Simulation summary

Within HSE06 hybrid DFT, the ($\mathrm{Si_{La}}$ + $\mathrm{N_{O}}$) complex in hexagonal La$_2$O$_3$ (#164) is found to have a complex binding energy for Fermi level in the middle of the gap (positive = bound) of 0.56 eV, a complex binding energy for Fermi level at the conduction band minimum (positive = bound) of 0.38 eV and a complex binding energy for neutral pair from neutral constituents (positive = bound) of 3.01 eV.
The ($\mathrm{V_{Ga}}$ + $\mathrm{Al_{Zn}}$) complex in ZnGaInO$_4$ (#10) (an ordered alloy) was studied in HSE06 hybrid DFT (remark: Al_Zn–v_Ga can rearrange into a lower defect; the host may rearrange around v_Ga(0); v_Ga can rearrange into a lower defect), where its complex binding energy for neutral pair from neutral constituents (positive = bound) equals 2.10 eV.
Within HSE06 hybrid DFT, F on O's site next to a vacancy of O in rutile TiO2 (P42/mnm) (remark: sensitive to the host's soft mode; F_O–v_O(+3) may not be converged) is found to have a complex binding energy for Fermi level at the host's own trapped hole's level (positive = bound) of 0.04 eV and a complex binding energy for Fermi level in the middle of the gap (positive = bound) of 0.04 eV.
Within PBE0, Cl on O's site next to Hf on Zr's site in monoclinic ZrO2 (P21/c) is found to have a complex binding energy for ($\mathrm{Cl_{O}}$-$\mathrm{Hf_{Zr}}$)$^{1+}$ formed from $\mathrm{Cl_{O}}^{1+}$ + $\mathrm{Hf_{Zr}}^{0}$ (positive = bound) of 0.00 eV, a complex binding energy for ($\mathrm{Cl_{O}}$-$\mathrm{Hf_{Zr}}$)$^{0}$ formed from $\mathrm{Cl_{O}}^{0}$ + $\mathrm{Hf_{Zr}}^{0}$ (positive = bound) of 0.00 eV and a complex binding energy for ($\mathrm{Cl_{O}}$-$\mathrm{Hf_{Zr}}$)$^{1-}$ formed from $\mathrm{Cl_{O}}^{1-}$ + $\mathrm{Hf_{Zr}}^{0}$ (positive = bound) of 0.00 eV.
Within HSE06 hybrid DFT, the ($\mathrm{V_{Cd}}$ + $\mathrm{Cl_{Te}}$) complex in cubic CdTe is found to have a complex binding energy for Fermi level at the valence band maximum (positive = bound) of 0.62 eV, a complex binding energy for Fermi level in the middle of the gap (positive = bound) of 1.07 eV, a complex binding energy for Fermi level at the conduction band minimum (positive = bound) of 1.07 eV and a complex binding energy for neutral pair from neutral constituents (positive = bound) of 1.69 eV.
As on Ga's site next to As on Ga's site in zinc-blende GaAs (F-43m) was studied in HSE06 hybrid DFT, where its complex binding energy for ($\mathrm{As_{Ga}}$-$\mathrm{As_{Ga}}$)$^{3+}$ formed from $\mathrm{As_{Ga}}^{1+}$ + $\mathrm{As_{Ga}}^{2+}$ (positive = bound) equals -0.39 eV and its complex binding energy for ($\mathrm{As_{Ga}}$-$\mathrm{As_{Ga}}$)$^{2+}$ formed from $\mathrm{As_{Ga}}^{1+}$ + $\mathrm{As_{Ga}}^{1+}$ (positive = bound) equals 0.06 eV.
F on O's site next to O on N's site in Si2N2O (Cmc21) was studied in r2SCAN meta-GGA, where its complex binding energy for ($\mathrm{F_{O}}$-$\mathrm{O_{N}}$)$^{2+}$ formed from $\mathrm{F_{O}}^{1+}$ + $\mathrm{O_{N}}^{1+}$ (positive = bound) equals -0.60 eV, its complex binding energy for ($\mathrm{F_{O}}$-$\mathrm{O_{N}}$)$^{0}$ formed from $\mathrm{F_{O}}^{1-}$ + $\mathrm{O_{N}}^{1+}$ (positive = bound) equals 1.98 eV and its complex binding energy for ($\mathrm{F_{O}}$-$\mathrm{O_{N}}$)$^{2-}$ formed from $\mathrm{F_{O}}^{1-}$ + $\mathrm{O_{N}}^{1-}$ (positive = bound) equals 0.35 eV.
The ($\mathrm{Sr_{Hf}}$ + $\mathrm{La_{Hf}}$) complex in ordered Hf$_{0.5}$Zr$_{0.5}$O$_2$ (#7) (an ordered alloy) was studied in PBE0 (remark: the host may rearrange around La_Hf–Sr_Hf(+1); the host may rearrange around Sr_Hf(+1)), where its complex binding energy for ($\mathrm{La_{Hf}}$-$\mathrm{Sr_{Hf}}$)$^{1+}$ formed from $\mathrm{La_{Hf}}^{0}$ + $\mathrm{Sr_{Hf}}^{1+}$ (positive = bound) equals 0.18 eV.
The ($\mathrm{Si_{Sb}}$ + $\mathrm{Be_{Ga}}$) complex in zinc-blende GaSb was studied in HSE06 hybrid DFT, where its complex binding energy for ($\mathrm{Be_{Ga}}$-$\mathrm{Si_{Sb}}$)$^{2-}$ formed from $\mathrm{Be_{Ga}}^{1-}$ + $\mathrm{Si_{Sb}}^{1-}$ (positive = bound) equals -0.50 eV.
Within HSE06 hybrid DFT, the ($\mathrm{Na_{Mg}}$ + $\mathrm{Li_{Mg}}$) complex in periclase (MgO) is found to have a complex binding energy for Fermi level at the valence band maximum (positive = bound) of 0.49 eV, a complex binding energy for Fermi level in the middle of the gap (positive = bound) of -0.46 eV, a complex binding energy for Fermi level at the conduction band minimum (positive = bound) of -0.46 eV and a complex binding energy for neutral pair from neutral constituents (positive = bound) of 0.51 eV.
Within HSE06 hybrid DFT, the ($\mathrm{Y_{Hf}}$ + $\mathrm{B_{Si}}$) complex in HfSiO$_4$ (#141) is found to have a complex binding energy for Fermi level at the valence band maximum (positive = bound) of 0.86 eV, a complex binding energy for Fermi level in the middle of the gap (positive = bound) of -0.19 eV, a complex binding energy for Fermi level at the conduction band minimum (positive = bound) of -0.19 eV and a complex binding energy for neutral pair from neutral constituents (positive = bound) of 1.51 eV.
The ($\mathrm{O_{i}}$ + $\mathrm{V_{Si}}$) complex in zinc-blende Si$_{0.5}$Ge$_{0.5}$ (an ordered alloy) was studied in HSE06 hybrid DFT (remark: v_Si–O_i(-2) can rearrange into a lower defect), where its complex binding energy for ($\mathrm{V_{Si}}$-$\mathrm{O_{i}}$)$^{2-}$ formed from $\mathrm{V_{Si}}^{2-}$ + $\mathrm{O_{i}}^{0}$ (positive = bound) equals 1.06 eV.
Within r2SCAN meta-GGA, the ($\mathrm{Fe_{Ga}}$ + $\mathrm{C_{O}}$) complex in monoclinic Ga$_2$O$_3$ (remark: the host may rearrange around C_O–Fe_Ga(+5); C_O–Fe_Ga(+5) may not be converged) is found to have a complex binding energy for ($\mathrm{C_{O}}$-$\mathrm{Fe_{Ga}}$)$^{5+}$ formed from $\mathrm{C_{O}}^{4+}$ + $\mathrm{Fe_{Ga}}^{1+}$ (positive = bound) of 0.11 eV.
Within r2SCAN meta-GGA, the ($\mathrm{Te_{Si}}$ + $\mathrm{N_{Si}}$) complex in diamond cubic Si (#227) is found to have a complex binding energy for ($\mathrm{N_{Si}}$-$\mathrm{Te_{Si}}$)$^{1+}$ formed from $\mathrm{N_{Si}}^{0}$ + $\mathrm{Te_{Si}}^{1+}$ (positive = bound) of 2.34 eV.
The ($\mathrm{Sn_{Ge}}$ + $\mathrm{Sn_{Ge}}$) complex in diamond-cubic Ge (#227) was studied in HSE06 hybrid DFT, where its complex binding energy for ($\mathrm{Sn_{Ge}}$-$\mathrm{Sn_{Ge}}$)$^{0}$ formed from $\mathrm{Sn_{Ge}}^{0}$ + $\mathrm{Sn_{Ge}}^{0}$ (positive = bound) equals -0.10 eV.
Within HSE06 hybrid DFT, the ($\mathrm{Si_{Y}}$ + $\mathrm{Hf_{Y}}$) complex in cubic Y$_2$O$_3$ (#206) is found to have a complex binding energy for ($\mathrm{Hf_{Y}}$-$\mathrm{Si_{Y}}$)$^{3+}$ formed from $\mathrm{Hf_{Y}}^{1+}$ + $\mathrm{Si_{Y}}^{2+}$ (positive = bound) of -0.26 eV, a complex binding energy for ($\mathrm{Hf_{Y}}$-$\mathrm{Si_{Y}}$)$^{2+}$ formed from $\mathrm{Hf_{Y}}^{1+}$ + $\mathrm{Si_{Y}}^{1+}$ (positive = bound) of -0.09 eV, a complex binding energy for ($\mathrm{Hf_{Y}}$-$\mathrm{Si_{Y}}$)$^{0}$ formed from $\mathrm{Hf_{Y}}^{1+}$ + $\mathrm{Si_{Y}}^{1-}$ (positive = bound) of 0.56 eV, a complex binding energy for ($\mathrm{Hf_{Y}}$-$\mathrm{Si_{Y}}$)$^{1-}$ formed from $\mathrm{Hf_{Y}}^{0}$ + $\mathrm{Si_{Y}}^{1-}$ (positive = bound) of 0.69 eV and a complex binding energy for ($\mathrm{Hf_{Y}}$-$\mathrm{Si_{Y}}$)$^{2-}$ formed from $\mathrm{Hf_{Y}}^{1-}$ + $\mathrm{Si_{Y}}^{1-}$ (positive = bound) of 0.66 eV.
Within HSE06 hybrid DFT, the ($\mathrm{C_{Si}}$ + $\mathrm{As_{Si}}$) complex in 4H-SiC (#186) is found to have a complex binding energy for Fermi level at the valence band maximum (positive = bound) of 0.11 eV, a complex binding energy for Fermi level in the middle of the gap (positive = bound) of 0.11 eV, a complex binding energy for Fermi level at the conduction band minimum (positive = bound) of 0.11 eV and a complex binding energy for neutral pair from neutral constituents (positive = bound) of 0.11 eV.
Within HSE06 hybrid DFT, the ($\mathrm{V_{In}}$ + $\mathrm{Si_{In}}$) complex in zinc-blende InP (#216) (remark: Si_In–v_In(+1) can rearrange into a lower defect; the host may rearrange around Si_In–v_In(+1); Si_In–v_In can rearrange into a lower defect; v_In(0) can rearrange into a lower defect; the host may rearrange around v_In(0); v_In can rearrange into a lower defect) is found to have a complex binding energy for ($\mathrm{Si_{In}}$-$\mathrm{V_{In}}$)$^{1+}$ formed from $\mathrm{Si_{In}}^{1+}$ + $\mathrm{V_{In}}^{0}$ (positive = bound) of 0.07 eV.
Within HSE06 hybrid DFT, Y on Al's site next to interstitial O in alpha-Al2O3 (R-3c) is found to have a complex binding energy for Fermi level in the middle of the gap (positive = bound) of 0.64 eV and a complex binding energy for neutral pair from neutral constituents (positive = bound) of 0.64 eV.
Ta on Mo's site next to a vacancy of S in 2H-MoS2 (P63/mmc) was studied in HSE06 hybrid DFT, where its complex binding energy for ($\mathrm{Ta_{Mo}}$-$\mathrm{V_{S}}$)$^{1-}$ formed from $\mathrm{Ta_{Mo}}^{1-}$ + $\mathrm{V_{S}}^{0}$ (positive = bound) equals 0.05 eV and its complex binding energy for ($\mathrm{Ta_{Mo}}$-$\mathrm{V_{S}}$)$^{2-}$ formed from $\mathrm{Ta_{Mo}}^{1-}$ + $\mathrm{V_{S}}^{1-}$ (positive = bound) equals -0.51 eV.
Within HSE06 hybrid DFT, the ($\mathrm{V_{Ge}}$ + $\mathrm{As_{Ge}}$) complex in argutite (GeO$_2$) (remark: As_Ge–v_Ge can rearrange into a lower defect; v_Ge(-4) may not be converged; v_Ge can rearrange into a lower defect) is found to have a complex binding energy for Fermi level at the conduction band minimum (positive = bound) of 1.62 eV.
The ($\mathrm{V_{Sc}}$ + $\mathrm{Si_{Sc}}$) complex in cubic Sc$_2$O$_3$ (#206) was studied in r2SCAN meta-GGA (remark: the host may rearrange around Si_Sc–v_Sc(+2); the host may rearrange around v_Sc(+1)), where its complex binding energy for ($\mathrm{Si_{Sc}}$-$\mathrm{V_{Sc}}$)$^{2+}$ formed from $\mathrm{Si_{Sc}}^{1+}$ + $\mathrm{V_{Sc}}^{1+}$ (positive = bound) equals 0.89 eV.
The ($\mathrm{H_{i}}$ + $\mathrm{V_{O}}$) complex in bromellite (BeO) was studied in PBE0, where its complex binding energy for ($\mathrm{V_{O}}$-$\mathrm{H_{i}}$)$^{3+}$ formed from $\mathrm{V_{O}}^{2+}$ + $\mathrm{H_{i}}^{1+}$ (positive = bound) equals -1.13 eV, its complex binding energy for ($\mathrm{V_{O}}$-$\mathrm{H_{i}}$)$^{1-}$ formed from $\mathrm{V_{O}}^{0}$ + $\mathrm{H_{i}}^{1-}$ (positive = bound) equals 0.73 eV and its complex binding energy for ($\mathrm{V_{O}}$-$\mathrm{H_{i}}$)$^{3-}$ formed from $\mathrm{V_{O}}^{2-}$ + $\mathrm{H_{i}}^{1-}$ (positive = bound) equals 0.75 eV.
The ($\mathrm{N_{O}}$ + $\mathrm{Ga_{In}}$) complex in c-In$_2$O$_3$ was studied in HSE06 hybrid DFT, where its complex binding energy for ($\mathrm{Ga_{In}}$-$\mathrm{N_{O}}$)$^{3+}$ formed from $\mathrm{Ga_{In}}^{0}$ + $\mathrm{N_{O}}^{3+}$ (positive = bound) equals 0.94 eV, its complex binding energy for ($\mathrm{Ga_{In}}$-$\mathrm{N_{O}}$)$^{2+}$ formed from $\mathrm{Ga_{In}}^{0}$ + $\mathrm{N_{O}}^{2+}$ (positive = bound) equals 0.99 eV, its complex binding energy for ($\mathrm{Ga_{In}}$-$\mathrm{N_{O}}$)$^{1+}$ formed from $\mathrm{Ga_{In}}^{0}$ + $\mathrm{N_{O}}^{1+}$ (positive = bound) equals 0.60 eV, its complex binding energy for ($\mathrm{Ga_{In}}$-$\mathrm{N_{O}}$)$^{0}$ formed from $\mathrm{Ga_{In}}^{0}$ + $\mathrm{N_{O}}^{0}$ (positive = bound) equals 0.11 eV and its complex binding energy for ($\mathrm{Ga_{In}}$-$\mathrm{N_{O}}$)$^{1-}$ formed from $\mathrm{Ga_{In}}^{0}$ + $\mathrm{N_{O}}^{1-}$ (positive = bound) equals -0.02 eV.